Simulation summary

r2SCAN run on K₂ZnSb(SH)S₃ (space group No. 2) finished: bulk elastic modulus = 22 GPa
r2SCAN run on InRh4S8 (space group F-43m) finished: colour parameter L* = 69, CIELAB a* = -4, b* coordinate in CIELAB colour space = -1, C*_ab = 4
r2SCAN run on neodymium manganese gallium sulfide (Nd₃MnGaS₇) (space group No. 173) finished: effective hole mass parallel to the ab plane = 2.5 mₑ, hole mass parallel to the c-axis = 2.2 mₑ
r2SCAN run on FeSi₂ (iron disilicide) (space group No. 12) finished: EFG V_zz (Fe) = -6.68 ×10²¹ V/m², electric field gradient asymmetry η at the iron nucleus = 0.65
r2SCAN run on GdNb2N4 (space group Cmcm) finished: net spin moment = 0.99 μ_B/atom
r2SCAN run on Ba12RhAu6 (space group R-3) finished: average QTAIM charge of Ba = 1.03 e, average QTAIM charge of Rh = -1.89 e, average QTAIM charge of Au = -1.75 e
r2SCAN run on mercury titanium telluride (HgTi₂Te₄) (space group No. 227) finished: formation energy from the elements = -0.63 eV atom⁻¹
r2SCAN run on Ba3P6O6N8 (space group P-3) finished: in-plane (ab) electron effective mass = 1.2 mₑ, electron effective mass along the c axis = 1.5 mₑ
r2SCAN run on intermetallic Ti₂VAu (space group No. 40) finished: (ρλ)_max (worst transport axis) = 41.8 ×10⁻¹⁶ Ω m²
r²SCAN+rVV10 run on intermetallic Cs₃Pd₄Sn₂ (space group No. 174) finished: volume per atom = 39.1 Å³ per atom
r²SCAN50 run on thortveitite-type Sc2Ge2O7 (space group C2/m) finished: strong-absorption edge at α = 10 × 10⁴ cm⁻¹ = 10.04 eV, spectral reflectance at 589 nm = 6.118 %, index of refraction n for 589 nm light = 1.657, k (589 nm) = 0.000, index of refraction n for 193 nm light = 1.772, k (193 nm) = 0.000; vs expt.: refractive index 1.847
r2SCAN run on intermetallic TiMo₈ (space group No. 139) finished: stiffness matrix element C33 = 462.0 GPa, stiffness matrix element C44 = 93.76 GPa, isotropic Poisson ratio (VRH) = 0.303, longitudinal sound velocity v_l (polycrystalline) = 6.473 km s⁻¹, transverse elastic wave velocity in the polycrystal = 3.440 km s⁻¹, θ_D^el = 457.6 K
HSE06 run on thallium beryllium neptunium chloride (TlBe₂NpCl₈) (space group No. 148) finished: computed lowest direct bandgap = 3.87 eV
r²SCAN+U run on potassium strontium uranium oxide (K₃Sr₂UO₆) (space group No. 12) finished: K 3p PDOS per atom integrated over occupied states = 6.0, band center ε_3p − E_VBM of occupied K states = -13.77 eV, U 6d PDOS per atom integrated over occupied states = 1.7, band center ε_6d − E_VBM of occupied U states = -3.47 eV, U 5f PDOS per atom integrated over occupied states = 2.6, band center ε_5f − E_VBM of occupied U states = -1.44 eV
HSE06 run on intermetallic V₂IrRh₅ (space group No. 139) finished: formation energy from the elements = -0.52 eV atom⁻¹
r²SCAN+rVV10 run on potassium plutonium bromide (K₆PuBr₈) (space group No. 148) finished: net magnetization = 0.13 T
r2SCAN run on tin niobium sulfide (SnNb₃S₆) (space group No. 193) finished: unscreened Drude plasma energy = 2.24 eV, minimum principal-axis bare plasma energy ħω_p,min = 0.55 eV, energy of the lowest plasmon mode = 20.33 eV, percentage of solar radiation absorbed by an opaque slab = 66 %, visible transmittance T_vis at a film thickness of 10 nm = 39 %, bandwidth of hyperbolic dispersion = 0.18 eV
r²SCAN+D3(BJ) run on Ga6Te5Se (space group Cm), sheet, 1 layer finished: formation energy from the elements = -0.39 eV atom⁻¹
HSE06 run on Sb₂TeO₈ (space group No. 14), temperature: 300 finished: lattice thermal conductivity along the most conductive direction at 300 K from the Boltzmann transport equation with HSE06 = 24.59 W/m·K, orientation-averaged phonon thermal conductivity at 300 K excluding phonon-isotope scattering (BTE with the HSE06 hybrid functional) = 19.00 W/m·K, four-phonon scattering rate normalized to the total rate for heat-carrying phonons at 300 K (BTE at the HSE06 level) = 2.6 %, phonon MFP at 50% of cumulative κ_L at 300 K from the HSE06 Boltzmann transport equation = 64.7 nm, a-axis lattice thermal conductivity at 300 K (BTE, HSE06) = 13.62 W/m·K, lattice thermal conductivity κ_b at 300 K from HSE06 BTE calculations = 18.33 W/m·K
PBEsol+DMFT run on YTi2Al6 (space group P6/mmm) finished: computed band-gap energy = 0.00 eV
r2SCAN run on Ca₂Ru₂BP₂ (space group No. 12) finished: EFG V_zz (P) = 3.76 ×10²¹ V/m², electric field gradient asymmetry η at the phosphorus nucleus = 0.09
r2SCAN run on zirconium aluminum nitride (Zr₄AlN₂) (space group No. 63) finished: colour parameter L* = 75, CIELAB a* = 0.00, b* coordinate in CIELAB colour space = 1, C*_ab = 1
r2SCAN run on cesium copper manganese selenide (CsCu₃MnSe₄) (space group No. 11) finished: density of electronic states at ε_F = 0.32 per eV per atom
r²SCAN+rVV10 with HSE06 band edges run on Ba₂MgWO₆(110)/SnTe(110) finished: band offset VBM(Ba₂MgWO₆) − VBM(SnTe) = -3.64 eV, band offset CBM(Ba₂MgWO₆) − CBM(SnTe) = 0.397 eV